{"formula": "GeSi3", "sg": "R3m, rhombohedral", "xc": "MACE-MPA-0 (machine-learned potential)", "cell volume V (hexagonal axes) [Å³]": 252.9, "number of formula units Z": 3, "volume per atom [Å³]": 21.08}